Computed values

Crystal; Symmetry; Theory; Result
Cs2InAlBrCl5; I4mm; SevenNet-0+D3(BJ) (machine-learned potential); "unit cell volume 630.7 Å³; number of formula units Z 2"
Au2NiSn; P4/mmm; MACE-MPA-0 (machine-learned potential); "unit cell volume (4 atoms) 71.81 Å³; volume per atom 17.95 Å³"
CsCdSb; P63/mmc; r2SCAN; unit cell volume (6 atoms) 245.2 Å³
ordered Al1.5In0.5S3; #146; LDA; unit cell volume (hexagonal axes, 30 atoms) 534.7 Å³
La2Co2AlSi; P4mm; r2SCAN; unit cell volume (6 atoms) 124.2 Å³
cubic SrHfO3; #221; WC; unit cell volume (Z = 1) 69.20 Å³
hafnium platinum silicide (HfPtSi); #62; PET-MAD-S 1.6 (machine-learned potential); "unit cell volume 192.0 Å³; number of formula units Z 4; volume per atom 16.00 Å³"
Cr2NiSn3 intermetallic; #65; r2SCAN; "unit cell volume (Z = 2) 234.4 Å³; volume per atom 19.54 Å³"
Mg5Ag2Ga intermetallic; #55; r2SCAN; unit cell volume (16 atoms) 305.8 Å³
lanthanum gallium oxide (La3GaO); #221; HSE06; "unit cell volume 125.2 Å³; number of atoms in the cell 5; volume per atom 25.04 Å³"
InAlSe2; R3m; r2SCAN; unit cell volume (hexagonal axes, 12 atoms) 279.9 Å³
FeZn6 intermetallic; #225; LDA; unit cell volume (Z = 4) 374.0 Å³
Na3As-type Li3P; -; r2SCAN; "unit cell volume 117.0 Å³; number of atoms in the cell 8"
Sc2AlInN4; Pmmm; PET-OMat-S (machine-learned potential); "unit cell volume 89.61 Å³; number of formula units Z 1"
cesium calcium zinc selenide (Cs2CaZn2Se4); #12; vdW-DF-C09; unit cell volume (Z = 2) 502.8 Å³
Ba4 Na1 O12 Sb3; #229; PBE+D3; unit cell volume (40 atoms) 577.6 Å³